Computed values

Calculations on MgPd2Zn3 (P6/mmm) with HISS+SOC yield a DOS within ~0.2 eV of E_F of 0.297 states/eV per atom.
Calculations on MgCdC3 (P2/m) (superlattice with 1/1 periodicity) with r²SCAN yield a strong-absorption edge at α = 10 × 10⁴ cm⁻¹ of 1.962 eV, a reflectance at 589 nm of 37.72 %, an index of refraction n for 589 nm light of 3.908, a k at 589 nm of 1.005, an index of refraction n for 193 nm light of 1.733 and a k at 193 nm of 1.356.
With r²SCAN, we obtain for a (0001)-oriented GaAl7O12 surface (R-3) (GaAl3-terminated, with 12 O beneath, from the bulk band edges) a CBM depth below vacuum of 0.42 eV.
Calculations on CoAl2 (Fddd) with r²SCAN yield an electric field gradient V_zz at Co of -5.66 ×10²¹ V/m², a Co-site field-gradient asymmetry parameter of 0.34, a Co quadrupolar coupling constant C_Q (absolute value) of 57.5 MHz and a position of the highest-frequency peak in the cobalt NQR spectrum of 12.2 MHz.